With r²SCAN+rVV10, we obtain for Cs6Ag3BiTa2Te12 (Fddd, #70) a cell volume V (Z = 8) of 7613 Å³. With DFT (PBEsol), we obtain for HfFe5 (F-43m, #216) a unit cell volume (Z = 4) of 300.3 Å³. With r2SCAN meta-GGA, we obtain for Na3RuO4 (P2/c, #13) a volume of the conventional unit cell (16 atoms) of 185.3 Å³ and a volume per atom of 11.58 Å³. With r2SCAN meta-GGA, we obtain for Ba3SSe2 (Immm, #71) a unit cell volume of 425.6 Å³ and a number of formula units Z of 2.